Computed values

r2SCAN+rVV10 predicts that triclinic Se$_{11}$Ta$_2$Tl$_4$ (space group #2) has an electrons per atom (filled shells, Tl 6s) of 1.9, a band centre from the valence band top (filled shells, Tl 6s) of -4.46 eV, an electrons per atom (filled shells, Tl 6p) of 1.0, an electrons per atom (filled shells, Ta 5d) of 3.7, an electrons per atom (filled shells, Se 4p) of 4.3 and a band centre from the valence band top (filled shells, Se 4p) of -2.76 eV. r2SCAN gives tetragonal MgPd$_2$Sn (space group #123) a width of hyperbolic range of 0.00 eV and a mean interband ε2 from 800 to 2500 nm of 13.